Computed values

Calculations on trigonal Tl2SnSb2Te6 [P-31m] with r2SCAN+rVV10 yield a total spin moment of 0.00 μB/formula unit.
With r2SCAN, we obtain for tetragonal Cd2GeSiN4 [I-4] a total magnetic moment per formula unit of 0.00 μB.
With r2SCAN, we obtain for bixbyite-type thulium sesquisulfide (remark: 4f moments left out) a total magnetic moment per formula unit of 0.00 μB.
With vdW-DF-cx, we obtain for hexagonal Mg6MnGa2 [P-62m] (remark: not the ground state) a net magnetic moment of 3.02 μB/formula unit.
With r2SCAN, we obtain for rhombohedral RbBrCl2 [R-3m] a total magnetic moment of 0.00 μB per formula unit.
With r2SCAN, we obtain for YZrAs4 [P21/m] a magnetic moment of 0.00 μB/formula unit.
With DD-RSH-CAM, we obtain for cubic NaGdRuH6 [F-43m] (remark: another spin order may be lower) a magnetic moment of 7.00 μB/formula unit.
Calculations on tetragonal W2Pt6In2P [P4/mmm] with r2SCAN yield a total spin moment of 0.00 μB/formula unit.
With r2SCAN, we obtain for tetragonal Ni4PtAu [P4/mmm] (remark: the magnetic order is undecided) a total magnetic moment of 3.33 μB/formula unit.
Calculations on tetragonal EuAgGa3 [I4mm] with PBEsol (remark: not the ground state) yield a magnetic moment of 6.84 μB/formula unit.
Calculations on orthorhombic KGe3As3 [Pnma] with r2SCAN+rVV10 yield a net moment per formula unit of 0.00 μB.
Calculations on tetragonal Ta3Be2 [P4/mbm] with PBE yield a total magnetic moment of 0.00 μB per formula unit.
Calculations on hexagonal perovskite Ba3MgIr2O9 with r2SCAN yield a magnetic moment per formula unit of 0.00 μB.
With r2SCAN+U, we obtain for tetragonal Sr40YCu15O64 [I-4m2] a net moment per formula unit of 0.00 μB.
With WC, we obtain for NdAuPb [P63mc] (remark: another spin order may be lower) a total magnetic moment per formula unit of 3.27 μB.
Calculations on tetragonal Ni9ZnSb2 [P4/mmm] with MS0 yield a magnetic moment of 2.20 μB/formula unit.
With LDA, we obtain for cubic Ce3Pd3Bi4 [I-43d] a net moment of 0.00 μB/formula unit.
Calculations on tetragonal Sr3FeO4F [I4/mcm] with r2SCAN yield a total magnetic moment of 0.00 μB/formula unit.
Calculations on hexagonal HoMn6Ge6 [P6/mmm] with r2SCAN (remark: 4f moments left out) yield a total magnetic moment per formula unit of 0.00 μB.
Calculations on rhombohedral Ti3Co4Zn [R-3m] with r2SCAN yield a magnetic moment of 2.01 μB per formula unit.
With PBEsol+SOC, we obtain for cubic MnCo2Pb [Fm-3m] a magnetic moment of 5.08 μB/formula unit.
Calculations on monoclinic FeIr4 [C2/m] with PBEsol yield a magnetic moment of 0.00 μB per formula unit.
Calculations on orthorhombic Ba3Mn2O5 [Immm] with r2SCAN (remark: another spin order may be lower) yield a magnetic moment per formula unit of 7.7 μB.
With rev-vdW-DF2, we obtain for hexagonal CoPtFe6 [P-6m2] (remark: not the ground state) a total magnetic moment of 17.94 μB per formula unit.